compound; space group; functional; result
tetragonal intermetallic CaLaRu₄Be₄; P4/mmm, tetragonal; r²SCAN+rVV10; "crystal density 6.50 g/cm³; cohesion energy 4.91 eV per atom; total density of states (TDOS) at E_F 0.62 per eV per atom"
2H-LiNbSe₂; -; optB86b-vdW; crystal density 5.94 g/cm³
rhombohedral lithium gold antimonide Li₅AuSb₂; R-3m, rhombohedral; r²SCAN+rVV10; "crystal density 4.89 g/cm³; energy relative to competing phases 46 meV atom⁻¹; cohesion energy 2.79 eV per atom; total density of states (TDOS) at E_F 0.07 per eV per atom"
EuRhSi3; I4mm; r²SCAN; "crystal density 6.46 g/cm³; energy relative to competing phases -31 meV atom⁻¹; cohesion energy 5.07 eV per atom; total density of states (TDOS) at E_F 0.44 per eV per atom"
tetragonal calcium titanium oxide Ca₂TiO₄; I4/mmm, tetragonal; r²SCAN; "crystal density 3.69 g/cm³; energy relative to competing phases 39 meV atom⁻¹"
hexagonal zirconium iron phosphide Zr₂Fe₁₂P₇; P-6, hexagonal; r²SCAN; "crystal density 7.21 g/cm³; cohesion energy 4.89 eV per atom; total density of states (TDOS) at E_F 0.26 per eV per atom"
orthorhombic strontium silver gold phosphide Sr₂AgAuP₂; Pmma, orthorhombic; r²SCAN; "crystal density 6.46 g/cm³; energy relative to competing phases 5 meV atom⁻¹; cohesion energy 3.74 eV per atom; total density of states (TDOS) at E_F 0.00 per eV per atom"
orthorhombic NiRh₂O₄ (nickel rhodite); Imma, orthorhombic; r²SCAN; "crystal density 7.16 g/cm³; energy relative to competing phases 41 meV atom⁻¹; cohesion energy 4.77 eV per atom"
cubic silver palladium oxide AgPdO₃; Im-3, cubic; r²SCAN; "crystal density 7.82 g/cm³; energy relative to competing phases 80 meV atom⁻¹; cohesion energy 3.39 eV per atom; total density of states (TDOS) at E_F 0.42 per eV per atom"
Li2GeBr4; P4/mmm; r²SCAN+rVV10; "crystal density 4.03 g/cm³; energy relative to competing phases 79 meV atom⁻¹; cohesion energy 3.04 eV per atom"
tetragonal intermetallic ZrZnGaAl; I4/mmm, tetragonal; r²SCAN; "crystal density 6.19 g/cm³; cohesion energy 3.86 eV per atom; total density of states (TDOS) at E_F 0.296 per eV per atom"
delafossite silver indium oxide; R-3m, rhombohedral; r²SCAN; "crystal density 7.17 g/cm³; energy relative to competing phases -31 meV atom⁻¹; cohesion energy 3.98 eV per atom"
rhombohedral GaV₄S₈; -; GGA-PBE; "crystal density 3.86 g/cm³; energy relative to competing phases -2 meV atom⁻¹; cohesion energy 4.67 eV per atom"
hexagonal Rb₃TiS₃Br; P6₃, hexagonal; r²SCAN+rVV10; "crystal density 3.23 g/cm³; energy relative to competing phases 83 meV atom⁻¹; cohesion energy 3.89 eV per atom"
hexagonal lanthanum rhodium iodide La₂Rh₂I; P6₃/mmc, hexagonal; r²SCAN+rVV10; "crystal density 7.22 g/cm³; energy relative to competing phases 27 meV atom⁻¹; cohesion energy 5.33 eV per atom; total density of states (TDOS) at E_F 0.64 per eV per atom"
CsLiWO4; F-43m; r²SCAN; "crystal density 4.28 g/cm³; energy relative to competing phases 6 meV atom⁻¹; cohesion energy 5.50 eV per atom"
hexagonal RbMgF₃ (rubidium magnesium trifluoride); P6₃/mmc, hexagonal; r²SCAN+rVV10; "crystal density 3.60 g/cm³; cohesion energy 4.56 eV per atom"
RbAgSiP2; Fmmm; r²SCAN; "crystal density 3.38 g/cm³; cohesion energy 3.34 eV per atom"
orthorhombic LaCrOS₂; Pnma, orthorhombic; r²SCAN; "crystal density 5.09 g/cm³; energy relative to competing phases -27 meV atom⁻¹; cohesion energy 5.52 eV per atom"
tetragonal thallium indium telluride; -; r²SCAN; "crystal density 6.99 g/cm³; energy relative to competing phases -75 meV atom⁻¹; cohesion energy 2.75 eV per atom"
rhombohedral technetium germanide Tc₃Ge; R-3m, rhombohedral; r²SCAN; "crystal density 10.51 g/cm³; cohesion energy 5.45 eV per atom; total density of states (TDOS) at E_F 0.91 per eV per atom"
B2 PdCu; -; r²SCAN; "crystal density 10.67 g/cm³; energy relative to competing phases -15 meV atom⁻¹; cohesion energy 4.12 eV per atom; total density of states (TDOS) at E_F 0.55 per eV per atom"
orthorhombic ordered YMg₀.₅Zn₀.₅Co₂; Pmm2, orthorhombic; r²SCAN; "crystal density 6.06 g/cm³; cohesion energy 3.95 eV per atom; total density of states (TDOS) at E_F 0.47 per eV per atom"
cubic intermetallic NaYPb; F-43m, cubic; r²SCAN; "crystal density 5.45 g/cm³; energy relative to competing phases 148 meV atom⁻¹; cohesion energy 3.05 eV per atom"
hexagonal CsTaO₂F₂; P-62m, hexagonal; r²SCAN; "crystal density 5.90 g/cm³; energy relative to competing phases -20 meV atom⁻¹; cohesion energy 5.95 eV per atom"
monoclinic ordered In₀.₅Al₀.₅F₃; P2₁/c, monoclinic; r²SCAN; "crystal density 4.12 g/cm³; energy relative to competing phases 3 meV atom⁻¹; cohesion energy 4.74 eV per atom"
Cs2AgInCl6 double perovskite; Fm-3m; GGA-PBE; "crystal density 3.84 g/cm³; energy relative to competing phases -4 meV atom⁻¹; cohesion energy 2.91 eV per atom"
cubic Nb₁₂AlGe₂Te; Fm-3, cubic; GGA-PBEsol; "crystal density 8.62 g/cm³; total density of states (TDOS) at E_F 1.39 per eV per atom"
K2ThC6; C2/c; r²SCAN+rVV10; "crystal density 3.57 g/cm³; energy relative to competing phases 477 meV atom⁻¹; cohesion energy 5.73 eV per atom"
YIrPtGa2; P4/nmm; GGA-PBE; "crystal density 10.97 g/cm³; energy relative to competing phases -15 meV atom⁻¹; cohesion energy 5.31 eV per atom; total density of states (TDOS) at E_F 0.47 per eV per atom"
hexagonal intermetallic Sc₂CrGa₃; P6₃/mmc, hexagonal; r²SCAN; "crystal density 5.65 g/cm³; energy relative to competing phases 21 meV atom⁻¹; cohesion energy 3.87 eV per atom; total density of states (TDOS) at E_F 0.24 per eV per atom"
rhombohedral ordered Y₂MgSe₁.₅S₂.₅; R3m, rhombohedral; r²SCAN; "crystal density 3.66 g/cm³; energy relative to competing phases 20 meV atom⁻¹; cohesion energy 5.12 eV per atom"